At the optB88-vdW level, Hf2SSe2Te in P3m1 shows a unit-cell volume of 155.6 Å³, a number of formula units Z of 1 and a volume per atom of 25.93 Å³.
At the r²SCAN level, Cu2SiSe3 in Cmc21 shows a conventional cell volume of 497.1 Å³ and a number of formula units Z of 4.
At the PET-OMAD-S (machine-learned potential) level, HfTa4C5 in I4/m shows a unit-cell volume of 223.0 Å³ and a number of atoms in the cell of 20.
At the r²SCAN level, TiGeF6 in P213 shows a volume of the unit cell of 532.8 Å³, a number of atoms in the cell of 32 and a volume per atom of 16.65 Å³.
At the HSE06 level, rutile TiO2 shows a cell volume V of 61.74 Å³ and a number of formula units Z of 2.
At the HSE06+D3 level, montebrasite (LiAl(PO4)(OH)) shows a unit-cell volume of 156.8 Å³ and a number of atoms in the cell of 18.
At the mBEEF level, Ti6SnTe2 in P-62m shows a cell volume of 167.6 Å³ and a number of formula units Z of 1.
According to PBEsol, Ga2GeS5 in Cmcm has a unit cell volume of 780.3 Å³, a number of atoms in the cell of 32 and a volume per atom of 24.38 Å³.
According to r²SCAN, Sc9Ge11 in Pmmn has a unit cell volume (80 atoms) of 1523 Å³.
At the LDA level, Na4Ta3NbO12 in Im-3m shows a volume of the unit cell (40 atoms) of 486.0 Å³ and a volume per atom of 12.15 Å³.
At the r²SCAN level, AlMoO4 in C2/m shows a unit-cell volume (Z = 4) of 236.2 Å³.
At the r2SCAN+D3(BJ) level, SrCd3Ga in I4mm shows a cell volume (Z = 2) of 244.8 Å³.
At the r²SCAN level, CdSnO2 in I-42d shows a unit cell volume of 284.7 Å³ and a number of atoms in the cell of 16.
According to PBEsol, 6H-ZnS has a unit cell volume (12 atoms) of 230.9 Å³ and a volume per atom of 19.24 Å³.
According to r²SCAN, B1 MgO has a unit cell volume of 73.82 Å³ and a number of atoms in the cell of 8.
At the r²SCAN level, CuMgOF2 in P1 shows a volume of the conventional unit cell (Z = 16) of 846.4 Å³ and a volume per atom of 10.58 Å³.
At the r²SCAN level, Ge5S2Se3 in C2/m shows a unit cell volume of 422.2 Å³ and a number of formula units Z of 2.
At the LDA level, Fe2Rh4InGa in P4/mmm shows a unit-cell volume of 108.0 Å³ and a number of formula units Z of 1.
According to HSE06, BaGa4O7 in P63/m has a unit cell volume (Z = 2) of 306.4 Å³.
At the rVV10 level, PbBrI in R-3m shows a conventional cell volume (hexagonal axes) of 700.7 Å³, a number of formula units Z of 6 and a volume per atom of 38.93 Å³.
According to PET-OMat-S (machine-learned potential), TlGaSe2 in I4/mcm has a volume of the conventional unit cell (Z = 4) of 442.4 Å³ and a volume per atom of 27.65 Å³.
According to MACE-MPA-0 (machine-learned potential), FePt in R-3m has a conventional cell volume (hexagonal axes, 6 atoms) of 85.18 Å³ and a volume per atom of 14.20 Å³.
According to r²SCAN, CsAg2S2 in I4/mmm has a unit cell volume of 257.6 Å³, a number of atoms in the cell of 10 and a volume per atom of 25.76 Å³.
At the r²SCAN level, Ge3WN6 in Pm shows a unit cell volume of 742.2 Å³, a number of atoms in the cell of 60 and a volume per atom of 12.37 Å³.
At the MACE-MPA-0 (machine-learned potential) level, Co5Rh in Pmm2 shows a conventional cell volume of 139.3 Å³, a number of formula units Z of 2 and a volume per atom of 11.61 Å³.
According to r2SCAN+rVV10, L12 TiPd3 in Pm-3m has a conventional cell volume (4 atoms) of 58.34 Å³ and a volume per atom of 14.58 Å³.
At the r²SCAN level, Pb3ZnSe4 in P4/mmm shows a cell volume V (8 atoms) of 219.1 Å³ and a volume per atom of 27.38 Å³.
At the HSE06 level, Sn2GeSi5 in Cmm2 shows a unit cell volume of 379.0 Å³, a number of formula units Z of 2 and a volume per atom of 23.69 Å³.
At the r²SCAN level, Fe5Pt3 in Cmmm shows a cell volume (Z = 2) of 217.1 Å³.
At the MS2 level, Cd3HgSe2S2 in Amm2 shows a volume of the conventional unit cell of 435.0 Å³ and a number of formula units Z of 2.
According to MACE-MPA-0 (machine-learned potential), SrLaAgS2Se in Cmcm has a cell volume of 644.3 Å³ and a number of atoms in the cell of 24.
According to r²SCAN, ScHf2NbMo2C6 in R-3m has a unit cell volume (hexagonal axes) of 409.3 Å³, a number of formula units Z of 3 and a volume per atom of 11.37 Å³.